r2SCAN+U run on trigonal CaMnSbO6 [P-31c] finished: r.m.s. amplitude of thermal vibration of O along the c-axis at T = 298 K = 0.101 Å, rms displacement of O perpendicular to c at 298 K = 0.088 Å